Calculated properties

Task: estimate the r²SCAN result for TaMnFeSn in F-43m (at 600 K).
Answer: cubic-to-harmonic force ratio in percent at classical thermal displacements 19, percentage of the inverse lifetime of heat-carrying phonons due to four-phonon collisions 7 and coherence contribution to lattice thermal conductivity in percent 3

Q: What does r²SCAN give for half-Heusler VRuSb in #216 (600 K)?
A: The cubic-to-harmonic force ratio in percent at classical thermal displacements is 20, the percentage of the inverse lifetime of heat-carrying phonons due to four-phonon collisions is 12 and the coherence contribution to lattice thermal conductivity in percent is 2.

Q: What does r²SCAN give for La2ZnPtO6 in P21/c (at 300 K)?
A: The cubic-to-harmonic force ratio in percent at classical thermal displacements is 17, the percentage of the inverse lifetime of heat-carrying phonons due to four-phonon collisions is 6 and the coherence contribution to lattice thermal conductivity in percent is 10.

Task: estimate the r²SCAN result for Lu<sub>2</sub>ZrO<sub>5</sub> in #63 (300 K).
Answer: cubic-to-harmonic force ratio in percent at classical thermal displacements 14, percentage of the inverse lifetime of heat-carrying phonons due to four-phonon collisions 6 and coherence contribution to lattice thermal conductivity in percent 2